compound, space group, functional, remark, magnetic moment [μB per formula unit]
ZrNbC2, R-3m, r2SCAN meta-GGA, -, 0.00
Na2InNiF8, "P2/m, #10", r2SCAN+rVV10, another spin order may be lower, 1.00
Ni3Zn, "I4/mmm, #139", r2SCAN+SOC, -, 1.48
Ca2PBr, "R-3m, #166", r2SCAN meta-GGA, -, 0.00
NaNi2FeO6, "Cmcm, #63", r2SCAN meta-GGA, -, 1.0
ReFeGe, "P63/mmc, #194", r2SCAN meta-GGA, another spin order may be lower, 2.99
Ba2MgF6, I4/mmm, HSE06 hybrid DFT, -, 0.00
Fe3Co5, P3m1, r2SCAN meta-GGA, another spin order may be lower, 17.17
Bi2Mo2O7, "Fd-3m, #227", r2SCAN meta-GGA, -, 4.00
ScPt2Sn, "P63/mmc, #194", r2SCAN meta-GGA, -, 0.00
TlLaO2Cl2, "P4mm, #99", r2SCAN+rVV10, -, 0.00
AgIn3P2Te2, "Cm, #8", r2SCAN meta-GGA, -, 0.00